formula & space group & case & theory & result \\
\hline
tetragonal aluminum vanadium oxide AlV2O4 & I41/amd & - & DFT (r2SCAN) & Néel temperature 625 K; mean-field ordering temperature 989 K; paramagnetic Curie–Weiss temperature -618 K; width of the magnon spectrum 279 meV; largest spin-wave velocity 60 km/s; smallest spin wave velocity 43 km/s \\
monoclinic potassium magnesium copper selenide KMgCuSe2 & P2/c & - & DFT (PBEsol) & E_form -0.88 eV atom⁻¹ \\
triclinic Ga7As5Sb2 & P1 & neutral interstitial O, 28 atoms per supercell & evGW0@r2SCAN & calculated largest gap near E_F 1.143 eV; calculated HOMO-LUMO energy gap ΔE_HL 1.143 eV \\
La6SnP2Se3 & C2/m & - & r2SCAN+rVV10 & closest La–P contact distance 2.97 Å; closest La–Se contact distance 3.05 Å; closest La–Sn contact distance 3.12 Å \\
tetragonal CaCo2Ga2 intermetallic & P4/nmm & - & DFT (r2SCAN) & g(E_F) 0.52 per eV per atom \\
monoclinic potassium thallium oxide KTlO & C2/m & - & DFT (r2SCAN) & ε_inf 4.62; ε_0 − ε_∞ 4.94; optical index n 2.15; double refraction 0.256; sub-gap reflectivity R 0.133; α_el 9.18 Å³ per formula unit \\
Ga3AlN4 & Cm & at 300 K & DFT (r2SCAN) & phonon thermal conductivity along the a axis 120 W/m-K; κ_L along b 160 W/m-K; κ_L along c 140 W/m-K \\
orthorhombic cesium platinum sulfide Cs2Pt3S4 & Fmmm & - & hybrid DFT (HSE06) & ε_inf 5.49; optical index n 2.34; double refraction 0.513; sub-gap reflectivity R 0.161; α_el 33.7 Å³ per formula unit \\
hexagonal tantalum tungsten vanadium sulfide Ta2WVS8 & P-6m2 & Bi at the Ta position, 1-in-6 replacement & r2SCAN+D3(BJ) & N(E) within ~0.4 eV of E_F 0.299 states/eV per atom; spin polarization near the Fermi level -9.91 %; maximum spin magnetic moment on a single atom 1.056 μB \\
(011)-oriented orthorhombic ruthenium aluminum silicide Ru6AlSi5 surface & Immm & terminated by Ru over Si, Ru, Si and Ru & DFT (r2SCAN) & E_vac − E_F 4.10 eV \\
triclinic C11H12Br2N2Pd & P-1 & - & hybrid DFT (HSE06) & calculated bandgap 2.37 eV \\
monoclinic ScSbS3 & P21/m & - & DFT (r2SCAN) & ρ 3.62 g/cm3; decomposition energy (negative if stable) 46 meV per atom; atomisation energy per atom 4.27 eV atom⁻¹ \\